At the r²SCAN level, cubic GaMo₄Te₄Se₄ in F4̄3m, cubic (remark: the magnetic order is undecided) shows a largest atomic moment of 0.20 μB, a magnetisation of 0.04 T and a lead of parallel spins over the best other order of 0.0 meV per magnetic atom.
According to r²SCAN+U, orthorhombic BaCu₂O₃ in Cmmm, orthorhombic has a largest atomic moment of 0.57 μB, a magnetisation of 0.00 T and a lead of parallel spins over the best other order of -164 meV per magnetic atom.
At the HSE06 level, pyrochlore Gd₂Pd₂O₇ shows a largest atomic moment of 6.84 μB, a magnetisation of 0.00 T and a lead of parallel spins over the best other order of -2 meV per magnetic atom.
According to OFR2, rhombohedral Co₃Ga₃Ge in R3̄m, rhombohedral has a largest atomic moment of 0.48 μB, a magnetisation of 0.18 T, a size of the spin polarisation at Fermi level of 9.3 % and a lead of parallel spins over the best other order of 10 meV per magnetic atom.
According to r²SCAN+rVV10, Sc3Bi in Pm-3m has a largest atomic moment of 0.82 μB, a magnetisation of 0.42 T, a size of the spin polarisation at Fermi level of 42 % and a lead of parallel spins over the best other order of 51 meV per magnetic atom.
According to r²SCAN+U, orthorhombic Sc₂GaTiO₆ in Pna2₁, orthorhombic (remark: the magnetic order is undecided) has a largest atomic moment of 0.66 μB, a magnetisation of 0.10 T and a lead of parallel spins over the best other order of 0.0 meV per magnetic atom.
At the r²SCAN+rVV10 level, cubic Nb₆InBi in Pm3̄, cubic shows a largest atomic moment of 0.07 μB, a magnetisation of 0.06 T and a size of the spin polarisation at Fermi level of 11 %.
According to r²SCAN, rock-salt NiO has a largest atomic moment of 1.57 μB, a magnetisation of 0.00 T and a lead of parallel spins over the best other order of -168 meV per magnetic atom. In the lab, it shows an ordered moment of 2 μB (rock salt, for Ni).
At the r²SCAN level, triclinic MnHf₂TaN₅ in P1, triclinic shows a largest atomic moment of 3.70 μB, a magnetisation of 0.00 T and a lead of parallel spins over the best other order of -122 meV per magnetic atom.
According to r²SCAN, monoclinic SrCoSc₂S₆ in Cm, monoclinic (remark: the magnetic order is undecided) has a largest atomic moment of 1.15 μB, a magnetisation of 0.03 T, a size of the spin polarisation at Fermi level of 100 % and a lead of parallel spins over the best other order of 0.0 meV per magnetic atom.
According to r²SCAN+U, triclinic Cu₂Mn(AsO₄)₂ in P1̄, triclinic has a largest atomic moment of 4.20 μB, a magnetisation of 0.00 T and a lead of parallel spins over the best other order of -27 meV per magnetic atom.
At the r²SCAN level, half-Heusler TiFeSb shows a largest atomic moment of 2.04 μB, a magnetisation of 0.21 T and a size of the spin polarisation at Fermi level of 84 %.
According to r²SCAN, orthorhombic LaHfCo₆B₄ in Pmmm, orthorhombic has a largest atomic moment of 0.66 μB, a magnetisation of 0.00 T and a size of the spin polarisation at Fermi level of 0.00 %.
According to r²SCAN, trigonal In₁₈Mo₂ReO₃₆ in P3̄, trigonal (remark: the magnetic order is undecided) has a largest atomic moment of 0.42 μB, a magnetisation of 0.02 T and a lead of parallel spins over the best other order of 0.0 meV per magnetic atom.
According to r²SCAN+rVV10, trigonal Mg₂CrBi in P3̄m1, trigonal has a largest atomic moment of 3.27 μB, a magnetisation of 0.00 T and a size of the spin polarisation at Fermi level of 0.00 %.
According to r²SCAN, tetragonal ZrVSi in P4/nmm, tetragonal (remark: the magnetic order is undecided) has a largest atomic moment of 0.32 μB, a magnetisation of 0.00 T, a size of the spin polarisation at Fermi level of 0.00 % and a lead of parallel spins over the best other order of 0.0 meV per magnetic atom.
At the r²SCAN level, KNaNpO3 in P-1 (remark: the magnetic order is undecided) shows a largest atomic moment of 2.63 μB and a magnetisation of 0.37 T.
At the r²SCAN level, monoclinic VCu₃P₂ in P2₁, monoclinic (remark: the magnetic order is undecided) shows a largest atomic moment of 0.70 μB, a magnetisation of 0.04 T, a size of the spin polarisation at Fermi level of 1 % and a lead of parallel spins over the best other order of -1 meV per magnetic atom.
At the r²SCAN+U level, triclinic NiSnF₄ in P1̄, triclinic shows a largest atomic moment of 1.75 μB, a magnetisation of 0.00 T and a lead of parallel spins over the best other order of -12 meV per magnetic atom.
According to r²SCAN, Ti5NbC4 in C2/m (remark: the magnetic order is undecided) has a largest atomic moment of 0.09 μB, a magnetisation of 0.06 T, a size of the spin polarisation at Fermi level of 23 % and a lead of parallel spins over the best other order of 1 meV per magnetic atom.
At the r²SCAN level, tetragonal Ta₄WFe in P4/mmm, tetragonal shows a largest atomic moment of 1.65 μB, a magnetisation of 0.00 T, a size of the spin polarisation at Fermi level of 0.00 % and a lead of parallel spins over the best other order of -6.4 meV per magnetic atom.
According to r²SCAN, Ba2SrNdRu2Ta2O12 in P42/nnm (remark: 4f moments left out; the magnetic order is undecided) has a largest atomic moment of 0.32 μB, a magnetisation of 0.04 T, a size of the spin polarisation at Fermi level of 100 % and a lead of parallel spins over the best other order of 1.9 meV per magnetic atom.
According to r²SCAN, monoclinic Cu₃HfO₄ in C2/m, monoclinic has a largest atomic moment of 0.60 μB, a magnetisation of 0.00 T and a lead of parallel spins over the best other order of -11 meV per magnetic atom.
At the r²SCAN+U level, monoclinic FeSn₂SbO₈ in P2, monoclinic shows a largest atomic moment of 3.99 μB, a magnetisation of 0.00 T and a lead of parallel spins over the best other order of -5 meV per magnetic atom.